Calculated properties

Crystal & Space group & Functional & m_e* [m0] \\
\hline
Sr7HfN6 & Pbcn, orthorhombic & DFT-r2SCAN & 0.41 \\
AuAlS2 & C2/c, monoclinic & r2SCAN+rVV10 & 0.81 \\